First-principles data

Crystal & Space group & Functional & Result \\
\hline
HfTi3C2S2 & P3m1 & r²SCAN & mean Bader basin volume (Hf) 11.8 Å³; mean Bader basin volume (Ti) 8.8 Å³; mean Bader basin volume (C) 13.8 Å³; mean Bader basin volume (S) 19.5 Å³ \\
monoclinic Br6 Hg3 Te2 U1 & C2/m, #12 & r2SCAN+U & mean Bader basin volume (Hg) 30.1 Å³; mean Bader basin volume (U) 20.1 Å³; mean Bader basin volume (Te) 36.2 Å³; mean Bader basin volume (Br) 39.1 Å³ \\
orthorhombic Ag-Au-Ga compound Ag$_{5}$Au$_{6}$Ga & Immm, #71 & r²SCAN & mean Bader basin volume (Ag) 15.7 Å³; mean Bader basin volume (Au) 19.3 Å³; mean Bader basin volume (Ga) 12.8 Å³ \\
trigonal Rb$_{2}$Pb$_{2}$BiSb (rubidium lead bismuth antimonide) & P3m1, #156 & r2SCAN+rVV10 & mean Bader basin volume (Rb) 31.5 Å³; mean Bader basin volume (Pb) 43.2 Å³; mean Bader basin volume (Bi) 47.6 Å³; mean Bader basin volume (Sb) 46.4 Å³ \\
monoclinic La$_{2}$Al$_{2}$Ge$_{3}$ (lanthanum aluminum germanide) & C2/m, #12 & r²SCAN & mean Bader basin volume (La) 23.6 Å³; mean Bader basin volume (Al) 10.5 Å³; mean Bader basin volume (Ge) 32.9 Å³ \\
Cs3Y2NpS6 & C2/m & r2SCAN+rVV10 & mean Bader basin volume (Cs) 35.4 Å³; mean Bader basin volume (Y) 14.8 Å³; mean Bader basin volume (Np) 21.3 Å³; mean Bader basin volume (S) 32.3 Å³ \\
La3Ge2S8I & C2/c & r2SCAN+rVV10 & mean Bader basin volume (La) 21.0 Å³; mean Bader basin volume (Ge) 11.9 Å³; mean Bader basin volume (S) 27.3 Å³; mean Bader basin volume (I) 45.9 Å³ \\
monoclinic Na-Au-Sn compound Na$_{3}$Au$_{2}$Sn$_{4}$ & C2/m, #12 & r²SCAN & mean Bader basin volume (Na) 9.6 Å³; mean Bader basin volume (Au) 34.0 Å³; mean Bader basin volume (Sn) 31.9 Å³ \\
C22H32N8O10PtS4 & P-1 & r2SCAN+rVV10 & mean Bader basin volume (N) 11.8 Å³; mean Bader basin volume (H) 4.5 Å³; mean Bader basin volume (Pt) 22.9 Å³; mean Bader basin volume (C) 8.9 Å³; mean Bader basin volume (O) 17.6 Å³; mean Bader basin volume (S) 24.6 Å³ \\
trigonal C3 Ga4 N1 Ti8 & P$\bar{3}$m1, #164 & r²SCAN & mean Bader basin volume (Ti) 9.7 Å³; mean Bader basin volume (Ga) 21.8 Å³; mean Bader basin volume (C) 12.9 Å³; mean Bader basin volume (N) 11.7 Å³ \\
ScMgRhGa & F-43m & r²SCAN & mean Bader basin volume (Sc) 10.8 Å³; mean Bader basin volume (Mg) 5.6 Å³; mean Bader basin volume (Rh) 27.4 Å³; mean Bader basin volume (Ga) 23.2 Å³ \\
Na3Li3CdI8 & R-3m & r2SCAN+rVV10 & mean Bader basin volume (Na) 9.9 Å³; mean Bader basin volume (Li) 4.3 Å³; mean Bader basin volume (Cd) 18.8 Å³; mean Bader basin volume (I) 50.6 Å³ \\
orthorhombic Au-In-Sn compound AuInSn$_{2}$ & Cmcm, #63 & r²SCAN & mean Bader basin volume (Au) 25.6 Å³; mean Bader basin volume (In) 25.4 Å³; mean Bader basin volume (Sn) 25.1 Å³ \\
monoclinic Ag$_{2}$Pu$_{2}$O$_{7}$ (silver plutonium oxide) & C2/m, #12 & r2SCAN+U & mean Bader basin volume (Ag) 18.5 Å³; mean Bader basin volume (Pu) 14.2 Å³; mean Bader basin volume (O) 13.3 Å³ \\
hexagonal Cu-Au-Zn compound Cu$_{6}$AuZn & P$\bar{6}$m2, #187 & r²SCAN & mean Bader basin volume (Cu) 11.7 Å³; mean Bader basin volume (Au) 17.8 Å³; mean Bader basin volume (Zn) 12.3 Å³ \\
cubic perovskite KUO$_{3}$ & - & r2SCAN+U & mean Bader basin volume (K) 18.4 Å³; mean Bader basin volume (U) 15.3 Å³; mean Bader basin volume (O) 15.4 Å³ \\
Ti3Pt4 & R-3 & r²SCAN & mean Bader basin volume (Ti) 9.2 Å³; mean Bader basin volume (Pt) 20.6 Å³ \\
monoclinic S2 Se2 Sn3 & C2/m, #12 & r2SCAN+rVV10 & mean Bader basin volume (Sn) 20.3 Å³; mean Bader basin volume (Se) 32.4 Å³; mean Bader basin volume (S) 27.0 Å³ \\
orthorhombic BaSrSn$_{2}$Sb (barium strontium tin antimonide) & Imm2, #44 & r2SCAN+rVV10 & mean Bader basin volume (Ba) 30.4 Å³; mean Bader basin volume (Sr) 22.1 Å³; mean Bader basin volume (Sn) 39.6 Å³; mean Bader basin volume (Sb) 47.7 Å³ \\
monoclinic CdZn$_{2}$Te$_{3}$ (cadmium zinc telluride) & Cc, #9 & r2SCAN+rVV10 & mean Bader basin volume (Cd) 24.0 Å³; mean Bader basin volume (Zn) 17.0 Å³; mean Bader basin volume (Te) 40.9 Å³ \\
monoclinic Mg-In-Ga compound MgInGa$_{3}$ & P2$_{1}$/c, #14 & r²SCAN & mean Bader basin volume (Mg) 6.9 Å³; mean Bader basin volume (In) 26.4 Å³; mean Bader basin volume (Ga) 23.5 Å³ \\
hexagonal Ti-Au-Zn compound TiAuZn$_{4}$ & P6/mmm, #191 & r²SCAN & mean Bader basin volume (Ti) 11.0 Å³; mean Bader basin volume (Au) 21.9 Å³; mean Bader basin volume (Zn) 14.2 Å³ \\
orthorhombic Ba-In compound Ba$_{28}$In$_{11}$ & Imm2, #44 & r²SCAN & mean Bader basin volume (Ba) 38.9 Å³; mean Bader basin volume (In) 68.4 Å³ \\
orthorhombic Rh-Ir compound Rh$_{5}$Ir$_{3}$ & Pmm2, #25 & r²SCAN & mean Bader basin volume (Rh) 13.5 Å³; mean Bader basin volume (Ir) 14.6 Å³ \\